Simulation summary

Task: estimate the DFT-r2SCAN result for Al1 Ge1 Pt4 Sc2 (space group #38).
Answer: reflectance (450 nm) 47 %, reflectance (550 nm) 50 %, reflectance (633 nm) 50 % and reflectance (650 nm) 50 %

Task: estimate the DFT-r2SCAN result for Ho1 Pd1 Zn1 (space group #189).
Answer: reflectance (450 nm) 47 %, reflectance (550 nm) 49 %, reflectance (633 nm) 62 % and reflectance (650 nm) 62 %

Task: estimate the DFT-r2SCAN result for ZrRh (space group Cmcm).
Answer: reflectance (450 nm) 50 %, reflectance (550 nm) 53 %, reflectance (633 nm) 55 % and reflectance (650 nm) 56 %

Task: estimate the r2SCAN+rVV10 result for As1 O1 Pt1 Sr4 (space group #107).
Answer: reflectance (450 nm) 36 %, reflectance (550 nm) 25 %, reflectance (633 nm) 32 % and reflectance (650 nm) 30 %

Task: estimate the r2SCAN+rVV10 result for Bi3 Ca2 Pd2 (space group #12).
Answer: reflectance (450 nm) 47 %, reflectance (550 nm) 54 %, reflectance (633 nm) 57 % and reflectance (650 nm) 57 %

Q: What does DFT-r2SCAN give for Ag1 Pd2 Pt1 (space group #65)?
A: The reflectance (450 nm) is 60 %, the reflectance (550 nm) is 65 %, the reflectance (633 nm) is 70 % and the reflectance (650 nm) is 71 %.

Task: estimate the DFT-r2SCAN result for Au1 Ta1 Zr2 (space group #47).
Answer: reflectance (450 nm) 52 %, reflectance (550 nm) 59 %, reflectance (633 nm) 61 % and reflectance (650 nm) 61 %

Task: estimate the DFT-r2SCAN result for Al2 Li2 Pd1 Pt1 Sc2 (space group #115).
Answer: reflectance (450 nm) 52 %, reflectance (550 nm) 47 %, reflectance (633 nm) 47 % and reflectance (650 nm) 44 %

Q: What does DFT-r2SCAN give for Ag1 Au4 Mg1 Zn2 (space group #166)?
A: The reflectance (450 nm) is 77 %, the reflectance (550 nm) is 69 %, the reflectance (633 nm) is 77 % and the reflectance (650 nm) is 79 %.

Task: estimate the DFT-r2SCAN result for Ni1 Si2 (space group #64).
Answer: reflectance (450 nm) 49 %, reflectance (550 nm) 47 %, reflectance (633 nm) 48 % and reflectance (650 nm) 49 %

Task: estimate the DFT-r2SCAN result for Hf1 Mn1 Ni6 (space group #123).
Answer: reflectance (450 nm) 58 %, reflectance (550 nm) 61 %, reflectance (633 nm) 59 % and reflectance (650 nm) 58 %

Q: What does DFT-r2SCAN give for Ag4 Ba1 Li8 (space group #139)?
A: The reflectance (450 nm) is 74 %, the reflectance (550 nm) is 81 %, the reflectance (633 nm) is 84 % and the reflectance (650 nm) is 84 %.

Task: estimate the DFT-r2SCAN result for PtCuZn2 (space group I4/mmm).
Answer: reflectance (450 nm) 44 %, reflectance (550 nm) 66 %, reflectance (633 nm) 75 % and reflectance (650 nm) 76 %

Q: What does DFT-r2SCAN give for Pt6 Sc5 Zr1 (space group #71)?
A: The reflectance (450 nm) is 14 %, the reflectance (550 nm) is 54 %, the reflectance (633 nm) is 60 % and the reflectance (650 nm) is 61 %.

Task: estimate the DFT-r2SCAN result for Cu1 Hf6 Te2 (space group #189).
Answer: reflectance (450 nm) 49 %, reflectance (550 nm) 50 %, reflectance (633 nm) 50 % and reflectance (650 nm) 52 %

Task: estimate the DFT-r2SCAN result for Co1 Ga4 Th1 (space group #63).
Answer: reflectance (450 nm) 57 %, reflectance (550 nm) 59 %, reflectance (633 nm) 59 % and reflectance (650 nm) 59 %

Q: What does DFT-r2SCAN give for Mn1 Ru2 Si1 (space group #123)?
A: The reflectance (450 nm) is 48 %, the reflectance (550 nm) is 51 %, the reflectance (633 nm) is 52 % and the reflectance (650 nm) is 53 %.

Task: estimate the DFT-r2SCAN result for Al3 W1 Zr2 (space group #166).
Answer: reflectance (450 nm) 49 %, reflectance (550 nm) 48 %, reflectance (633 nm) 53 % and reflectance (650 nm) 53 %

Q: What does DFT-r2SCAN give for Al2 Pt9 Ta1 (space group #123)?
A: The reflectance (450 nm) is 61 %, the reflectance (550 nm) is 61 %, the reflectance (633 nm) is 58 % and the reflectance (650 nm) is 58 %.

Q: What does DFT-r2SCAN give for MgSc5S6 (space group C2/m)?
A: The reflectance (450 nm) is 6 %, the reflectance (550 nm) is 59 %, the reflectance (633 nm) is 72 % and the reflectance (650 nm) is 74 %.

Task: estimate the DFT-r2SCAN result for Ba1 In4 Pd2 Y1 (space group #38).
Answer: reflectance (450 nm) 57 %, reflectance (550 nm) 57 %, reflectance (633 nm) 54 % and reflectance (650 nm) 53 %

Task: estimate the DFT-r2SCAN result for Co8 Pd1 (space group #139).
Answer: reflectance (450 nm) 61 %, reflectance (550 nm) 64 %, reflectance (633 nm) 65 % and reflectance (650 nm) 65 %

Q: What does DFT-r2SCAN give for Cu1 Ni2 Sc3 (space group #123)?
A: The reflectance (450 nm) is 34 %, the reflectance (550 nm) is 33 %, the reflectance (633 nm) is 38 % and the reflectance (650 nm) is 41 %.

Q: What does DFT-r2SCAN give for Ir1 Nb1 Rh1 Zn1 (space group #216)?
A: The reflectance (450 nm) is 53 %, the reflectance (550 nm) is 48 %, the reflectance (633 nm) is 51 % and the reflectance (650 nm) is 50 %.

Q: What does DFT-r2SCAN give for Al1 Ga2 In2 (space group #127)?
A: The reflectance (450 nm) is 88 %, the reflectance (550 nm) is 88 %, the reflectance (633 nm) is 87 % and the reflectance (650 nm) is 87 %.

Task: estimate the DFT-r2SCAN result for B4 Be1 Sc1 (space group #55).
Answer: reflectance (450 nm) 40 %, reflectance (550 nm) 42 %, reflectance (633 nm) 48 % and reflectance (650 nm) 50 %

Q: What does DFT-r2SCAN give for Y8C3NSe3 (space group R-3m)?
A: The reflectance (450 nm) is 27 %, the reflectance (550 nm) is 31 %, the reflectance (633 nm) is 31 % and the reflectance (650 nm) is 31 %.

Q: What does DFT-r2SCAN give for Ag2 Au1 Sn4 (space group #12)?
A: The reflectance (450 nm) is 73 %, the reflectance (550 nm) is 75 %, the reflectance (633 nm) is 76 % and the reflectance (650 nm) is 77 %.

Task: estimate the DFT-r2SCAN result for Ga (space group #12).
Answer: reflectance (450 nm) 87 %, reflectance (550 nm) 86 %, reflectance (633 nm) 83 % and reflectance (650 nm) 83 %

Task: estimate the DFT-r2SCAN result for La2 Pd1 Si2 (space group #12).
Answer: reflectance (450 nm) 43 %, reflectance (550 nm) 46 %, reflectance (633 nm) 48 % and reflectance (650 nm) 48 %

Q: What does DFT-r2SCAN give for Au1 Hf1 Zr2 (space group #99)?
A: The reflectance (450 nm) is 54 %, the reflectance (550 nm) is 63 %, the reflectance (633 nm) is 66 % and the reflectance (650 nm) is 66 %.

Q: What does DFT-r2SCAN give for Rh2 Sn1 Sr2 (space group #43)?
A: The reflectance (450 nm) is 47 %, the reflectance (550 nm) is 49 %, the reflectance (633 nm) is 51 % and the reflectance (650 nm) is 51 %.